First-principles data

[r²SCAN] Ba2CrO4 (Pnma) (remark: other calculations of this phase find no net moment): total spin moment per formula unit = 2.00 μB
[r²SCAN] As15Ga16N (I-43m): total magnetic moment = 0.00 μB per formula unit
[WC] As2CrFe (Pmc21) (remark: another spin order may be lower): magnetic moment = 2.16 μB per formula unit
[r2SCAN+U] FeO (Cmcm): total magnetic moment = 0.00 μB/formula unit
[r2SCAN+U] NiCr2GeO6 (R3): magnetic moment per formula unit = 0.00 μB
[r²SCAN] Sb2SiTiV4 (I4/mcm): magnetic moment = 0.00 μB/formula unit
[r²SCAN] V2AuGe (Pmmn): magnetic moment = 0.00 μB/formula unit
[r²SCAN] Mg2Cd (Cmcm): magnetic moment per formula unit = 0.00 μB